Calculated properties

compound & space group & theory & remark & bulk over shear modulus & longitudinal sound speed [km/s] & transverse sound speed [km/s] & mean sound speed [km/s] & Debye temperature [K] & minimum lattice thermal conductivity [W/(m K)] \\
\hline
Nb$_5$Ga$_4$ & No. 193 & DFT-r2SCAN & metallic, and in good metals electrons carry most of the heat & 1.71 & 6.07 & 3.48 & 3.87 & 452 & 1.1 \\
Cu2ZnGa & Fm-3m & DFT-r2SCAN & metallic, and in good metals electrons carry most of the heat & 3.33 & 4.67 & 2.16 & 2.44 & 311 & 0.92 \\
V$_3$O$_5$ & No. 2 & r2SCAN+U & - & 2.28 & 8.44 & 4.44 & 4.96 & 679 & 2.0 \\
columbite-type NiV2O6 & Pbcn & r2SCAN+U & - & 2.25 & 7.47 & 3.95 & 4.42 & 613 & 1.9 \\
Ni$_4$Ga$_3$Si & No. 146 & DFT-r2SCAN & metallic, and in good metals electrons carry most of the heat & 2.13 & 5.86 & 3.15 & 3.51 & 458 & 1.3 \\
Y$_2$Zr$_2$O$_5$Se$_2$ & No. 139 & DFT-r2SCAN & - & 2.33 & 6.08 & 3.18 & 3.55 & 408 & 1.0 \\
Ti$_2$PdPtIn$_2$ & No. 187 & DFT-r2SCAN & metallic, and in good metals electrons carry most of the heat & 3.13 & 4.47 & 2.12 & 2.38 & 273 & 0.72 \\
CoAg$_3$Al$_6$ & No. 156 & DFT-r2SCAN & metallic, and in good metals electrons carry most of the heat & 1.90 & 5.86 & 3.26 & 3.63 & 426 & 1.1 \\